Simulation summary

Compound, Space group, Functional, Result
Sc3MgCu4, R-3m, DFT (r2SCAN), shear modulus 47.4 GPa; Young's modulus 121 GPa; Poisson ratio 0.28; density 5.19 g/cm³; hydrostatic bulk modulus 90.5 GPa; universal anisotropy index 0.25
Ta₂Ca₃O₈, I4₁/a, DFT (r2SCAN), nearest neighbours (Ta–O) 1.88 Å; nearest neighbours (Ca–O) 2.17 Å